Calculated properties

formula	symmetry	case	theory	remark	ε(+1/0) − E<sub>v</sub> [eV]	donor ionization energy (+1/0) [eV]
BeCd<sub>3</sub>Se<sub>4</sub>	P-43m	substitutional Er impurity at the Cd site	r2SCAN+rVV10 with HSE06 band edges	4f levels left out	2.10	0.02